| Compound | Space group | experiment | Method | Remark | Result |
|---|---|---|---|---|---|
| vanadium(III) metaphosphate (VP3O9) | P212121, orthorhombic | - | r2SCAN+U | - | energy above the ground-state hull 22 meV/atom; density 2.98 g/cm3 |
| rhenium tetraphosphide (ReP4) | Pbca, orthorhombic | density = 6.6 g/cm³ (orthorhombic, 298 K, X-ray density) | r2SCAN meta-GGA | - | energy above the ground-state hull 0.0 meV/atom; crystal binding energy relative to isolated atoms 4.62 eV per atom; density 6.54 g/cm3; formation enthalpy with spin-orbit coupling -0.379 eV per atom |
| RbRaBi | P63/mmc | - | r2SCAN+rVV10 | - | energy above the ground-state hull 0.0 meV/atom; crystal binding energy relative to isolated atoms 2.54 eV per atom; density 6.54 g/cm3; formation enthalpy with spin-orbit coupling -0.844 eV per atom |
| Cd(SH)Br | P63mc, hexagonal | - | r2SCAN+rVV10 | - | energy above the ground-state hull 13 meV/atom; crystal binding energy relative to isolated atoms 2.70 eV per atom; density 4.34 g/cm3 |
| barium ferrite (BaFe12O19) | P63/mmc, hexagonal | density = 5.358 g/cm³ (M-type hexaferrite, ceramic, X-ray density, XRD Rietveld refinement) | r2SCAN+U | - | energy above the ground-state hull 0.0 meV/atom; density 5.26 g/cm3 |
| BaZn2P2 | Pnma | - | r2SCAN meta-GGA | - | energy above the ground-state hull 0.0 meV/atom; crystal binding energy relative to isolated atoms 3.19 eV per atom; density 5.17 g/cm3 |
| K3PrSb2O6 | P-3m1, trigonal | - | r2SCAN meta-GGA | 4f levels left out | energy above the ground-state hull 0.0 meV/atom; density 4.17 g/cm3; formation enthalpy with spin-orbit coupling -2.107 eV per atom |
| Bi3GaSe6 | Cmc21, orthorhombic | - | r2SCAN+rVV10 | - | energy above the ground-state hull 62 meV/atom; crystal binding energy relative to isolated atoms 3.13 eV per atom; density 7.01 g/cm3; formation enthalpy with spin-orbit coupling -0.355 eV per atom |
| KLiPb2Br6 | R3, rhombohedral | - | r2SCAN+rVV10 | - | energy above the ground-state hull 63 meV/atom; crystal binding energy relative to isolated atoms 3.10 eV per atom; density 4.69 g/cm3; formation enthalpy with spin-orbit coupling -1.274 eV per atom |
| Ca2MgSi2O7 | P-421m | density = 2.9375 g/cm³ (melilite, 298 K, X-ray density) | r2SCAN meta-GGA | - | energy above the ground-state hull 21 meV/atom; crystal binding energy relative to isolated atoms 6.15 eV per atom; density 2.97 g/cm3 |
| Ni2MnSbO6 | P1 | - | r2SCAN+U | - | energy above the ground-state hull 34 meV/atom; density 6.16 g/cm3; formation enthalpy with spin-orbit coupling -1.570 eV per atom |
| C13H9Cu2IN4 | P21/m | - | r2SCAN+rVV10 | - | energy above the ground-state hull 230 meV/atom; crystal binding energy relative to isolated atoms 5.14 eV per atom; density 2.56 g/cm3; formation enthalpy with spin-orbit coupling 0.038 eV per atom |